DFT results

Fm-3m SrS(100) on P42/mnm NiF2(100); r2SCAN+rVV10 with HSE06 band edges; VBM of SrS relative to NiF2: 3.31 eV; CBM of SrS relative to NiF2: 0.733 eV
cubic CdS(110)/tetragonal ThCl4(101) interface; r2SCAN+rVV10 with HSE06 band edges; VBM of CdS relative to ThCl4: 1.47 eV; CBM of CdS relative to ThCl4: -1.50 eV